First-principles data

Al2AsGa2N3 (#8) by PBEsol → frequency of the lowest Γ-point optical mode (negative values denote imaginary frequencies) 92.59 cm^-1
PtSe8Ti3 (#164) by HSE06+D3(BJ) → frequency of the lowest Γ-point optical mode (negative values denote imaginary frequencies) 26.07 cm^-1